| Compound | Space group | Case | Functional | Lattice thermal conductivity κL [W/m·K] | Isotopically pure lattice thermal conductivity [W/m·K] | Lattice contribution to the thermal conductivity with 100 nm grains [W/m·K] | Phonon thermal diffusivity [mm²/s] | Volumetric heat capacity at constant volume [MJ/(m³ K)] | Cv-weighted anharmonic phonon linewidth as % of frequency |
|---|---|---|---|---|---|---|---|---|---|
| Mg14ZnCoO16 | P4/mmm | at 600 K | r2SCAN+U | 13 | 13 | 7.6 | 3.1 | 4.10 | 2.4 |